1. gahnite (zinc aluminate), ion: O, by: vacancy, directions: 1: PBEsol (on a learned potential's structures, which DFT didn't relax again where its forces were small, with any size correction from that potential's own relaxations) O vacancy migration barrier 1.41 eV